r2SCAN run on ZnTiSb2O6 (space group Pm) finished: electron effective mass = 3.90 m_e
r2SCAN run on RbPaN2 (rubidium protactinium nitride) (space group R-3m, #166) finished: electron effective mass = 1.60 m_e
mTASK run on krypton (Kr) (space group Fm-3m, #225), under an applied pressure of 4 GPa finished: electron effective mass = 0.42 m_e [expt.: Kr (solid, Fm-3m) at ambient pressure: electron mass 0.5 m_e (from Wannier series of methyl iodide impurity, impurity absorption spectra)]
r2SCAN run on CaSiP2 (space group P41212, #92) finished: electron effective mass = 0.40 m_e
r²SCAN+rVV10 run on C23H16 (space group P-1, #2) finished: electron effective mass = 3.50 m_e
r²SCAN+rVV10 run on CsGeAsCl6 (space group P312) finished: electron effective mass = 1.30 m_e
r²SCAN+U run on GdFeO3-type TmVO3 finished: electron effective mass = 5.70 m_e
r²SCAN+rVV10 run on C20H16CoN6O10 (space group P-1) finished: electron effective mass = 36.00 m_e
PBEsol run on C4H10F4GeS2 (space group P21/c, #14) (remark: doubtful) finished: electron effective mass = 3.58 m_e
r²SCAN+rVV10 run on Y2Se3 (space group Fddd) finished: electron effective mass = 0.42 m_e
r²SCAN+rVV10 run on NH4NaSO4·2H2O (space group P212121, #19) finished: electron effective mass = 0.55 m_e
vdW-DF run on HfSn2S6 (hafnium tin sulfide) (space group R-3, #148) finished: electron effective mass = 0.49 m_e
PBEsol run on Ca2LaTaO6 (calcium lanthanum tantalum oxide) (space group P21/c, #14) finished: electron effective mass = 1.14 m_e
r²SCAN+rVV10 run on MgCdZnO3 (magnesium cadmium zinc oxide) (space group P63mc, #186) finished: electron effective mass = 0.22 m_e
r²SCAN+rVV10 run on C9H14O6 (space group P21) finished: electron effective mass = 33.00 m_e
r2SCAN run on Rb2KTcO4 (space group I-4) finished: electron effective mass = 2.00 m_e
r2SCAN run on Li7IrO6 (lithium iridium oxide) (space group R3, #146) finished: electron effective mass = 31.00 m_e
r2SCAN run on K2AgGaF6 (space group Fm-3m) finished: electron effective mass = 0.50 m_e
r2SCAN run on ordered ZnSe0.75Te0.25 (space group Cm, #8) finished: electron effective mass = 0.13 m_e
r²SCAN+rVV10 run on Cs2HfSe3 (space group Cmcm) finished: electron effective mass = 0.63 m_e
rVV10 run on CBr3F3Ge (space group C2/m) finished: electron effective mass = 1.66 m_e
r²SCAN+rVV10 run on KAgBiCl6 (potassium silver bismuth chloride) (space group C2, #5) finished: electron effective mass = 13.00 m_e
r2SCAN run on LuInOSe2 (space group P4/nmm, #129) finished: electron effective mass = 0.17 m_e
r2SCAN run on alpha-PbO2-type tin dioxide, (100) plane strained biaxially by -4.5% finished: electron effective mass = 0.22 m_e [expt.: unstrained SnO2 (P42/mnm): electron mass 0.3 m_e (density-of-states)]
HSE06 run on dibromogermane (GeH2Br2) (space group C2/m, #12) finished: electron effective mass = 0.41 m_e
r²SCAN+rVV10 run on CsErGeTe3 (space group P21/m, #11) finished: electron effective mass = 0.35 m_e
r²SCAN+rVV10 run on C14H12Cl2Te2 (space group C2/c) finished: electron effective mass = 3.00 m_e
r2SCAN run on ordered CdGe0.5Si0.5As2 (space group I-4, #82) finished: electron effective mass = 0.05 m_e
r2SCAN run on ordered RbO2I0.25Cl0.75 (space group Imm2, #44), -1% [010] uniaxial strain finished: electron effective mass = 0.92 m_e
r²SCAN+D3(BJ) run on Zr2Sn3S2Se8 (space group P3m1, #156) finished: electron effective mass = 0.54 m_e
r²SCAN+U+rVV10 run on Cs2VBr4F2 (space group C2/m, #12) finished: electron effective mass = 24.00 m_e
r2SCAN run on CsSrH3 (space group Pm-3m), on the lattice of CsCaH3 finished: electron effective mass = 0.43 m_e